HSEsol predicts that Li<sub>2</sub>CdSiS<sub>4</sub> in Pc has a unit-cell volume (16 atoms) of 325.9 Å³ and a volume per atom of 20.37 Å³. HSE06 gives TiNb2Ru5Al2 in P4/mmm a cell volume V (Z = 1) of 144.2 Å³. PET-OMAD-S (machine-learned potential) gives K2ClBr in R-3m a volume of the conventional unit cell (hexagonal axes) of 392.2 Å³, a number of formula units Z of 3 and a volume per atom of 32.68 Å³. PBE predicts that LiBiO2 in I41/amd has a cell volume (16 atoms) of 222.7 Å³. MACE-MPA-0 (machine-learned potential) predicts that Zr<sub>2</sub>Co<sub>2</sub>GeSb in I-42d has a volume of the conventional unit cell of 429.9 Å³ and a number of atoms in the cell of 24. HSE06 predicts that RbScHfO<sub>4</sub> in P2<sub>1</sub>/m has a conventional cell volume (Z = 2) of 237.3 Å³ and a volume per atom of 16.95 Å³. r2SCAN+U predicts that cobalt monoxide (CoO) in C2 has a unit cell volume of 865.9 Å³ and a number of atoms in the cell of 88. HSE06 predicts that MgSn<sub>2</sub>ZnTe<sub>4</sub> in P2/m has a cell volume of 227.5 Å³ and a number of formula units Z of 1. r2SCAN+U gives alpha-gadolinium molybdate a conventional cell volume of 937.0 Å³, a number of formula units Z of 4 and a volume per atom of 13.78 Å³. r2SCAN+rVV10 predicts that PtAsO2F6 in Cmmm has a unit cell volume (Z = 2) of 251.1 Å³. r2SCANh predicts that Sr<sub>6</sub>YAl(BO<sub>3</sub>)<sub>6</sub> in R-3 has a conventional cell volume (hexagonal axes) of 1158 Å³, a number of formula units Z of 3 and a volume per atom of 12.06 Å³. HSE06 gives ScRhNiCd in F-43m a unit-cell volume of 251.6 Å³ and a number of atoms in the cell of 16.